First-principles data

- Pd7Zn (Fm-3m): revTPSS density 11.72 g/cm³, states at Fermi level 1.62 per eV per atom
- monoclinic Rb3LaSc2Te6 (C2/m, monoclinic): r²SCAN+rVV10 electrons per atom (filled shells, Rb 4p) 6.0, band centre from the valence band top (filled shells, Rb 4p) -11.30 eV, electrons per atom (filled shells, La 5d) 1.8, electrons per atom (filled shells, La 4f) 0.2, band centre from the valence band top (filled shells, La 4f) -1.02 eV, electrons per atom (filled shells, Sc 3d) 1.6
- rhombohedral ScInS2 (R-3m, rhombohedral): MACE-MPA-0 (machine-learned potential) elastic constant C44 17.14 GPa, Poisson's ratio (Hill average) 0.252, longitudinal speed of sound in a polycrystal 4.121 km/s, transverse speed of sound in a polycrystal 2.373 km/s, elastic Debye temperature 275.7 K
- Cs2PbMgTe4 (Fddd): HSE theoretical band gap 1.17 eV
- orthorhombic Fe3B(010) slab (Pnma, orthorhombic), t_film = 13.0 Å: GGA-PBEsol net magnetic moment 1.43 μB/atom
- SrHAsO4·H2O (Pbca): r²SCAN mean Bader basin volume (Sr) 17.2 Å³, mean Bader basin volume (H) 1.6 Å³, mean Bader basin volume (As) 7.9 Å³, mean Bader basin volume (O) 16.4 Å³
- Ga3AlO6 (P-1), holes: HSE06 + spin-orbit coupling highest power factor over relaxation time (300 K) 20 ×10¹⁰ W/(m K² s), highest power factor over relaxation time (600 K) 27 ×10¹⁰ W/(m K² s), highest power factor over relaxation time (900 K) 28 ×10¹⁰ W/(m K² s)
- LaF3 (P63cm), holes: r²SCAN + spin-orbit coupling Seebeck coefficient at 300 K (doping 1e+18 per cm³) 633 μV/K, Seebeck coefficient at 300 K (doping 1e+19 per cm³) 435 μV/K, Seebeck coefficient at 300 K (doping 1e+20 per cm³) 245 μV/K, Seebeck coefficient at 300 K (doping 1e+21 per cm³) 104 μV/K